Simulation summary

When ScTaBC (Cmcm, orthorhombic) is calculated with r²SCAN, the net moment per formula unit is 0.00 μB.
When NaFeAlH₆ (P312, trigonal) is calculated with r2SCAN+rVV10, the net moment per formula unit is 0.00 μB.